Compound & Space group & Method & Remark & −ΔE for reaction with Mg(s) [eV per Mg atom] \\
\hline
Ba$_{4}$N$_{2}$Br & R$\bar{3}$m & r2SCAN+rVV10 & the crystal is unstable & 0.36 \\